When the nitrogen-nitrogen pair (N_O–N_O) in zircon-type ZrSiO4 is calculated with HSE06, the binding energy ((N_O–N_O)^+1 from N_O^0 + N_O^+1, isolated defects minus complex) is 2.50 eV, the binding energy ((N_O–N_O)^0 from N_O^0 + N_O^0, isolated defects minus complex) is 1.42 eV and the binding energy ((N_O–N_O)^-2 from N_O^-1 + N_O^-1, isolated defects minus complex) is -0.34 eV.